Calculated properties

Formula; Space group; Theory; Remark; Energy relative to the composition-weighted average of Sr2Ta2O7 and Sr2Nb2O7 in their Cmcm forms [meV atom⁻¹]
Sr4Ta3NbO14 (strontium tantalum niobium oxide); Amm2; SevenNet-l3i5 (machine-learned potential); doubtful: the cell and its end members may not have kept one structure; -1.017